With DFT-PBEsol, we obtain for Pd2InTe (P-6m2) a density of states N(E) averaged over approximately EF ± 0.2 eV of 0.510 states/eV per atom and an average Fermi velocity of 5.341 10⁵ m/s.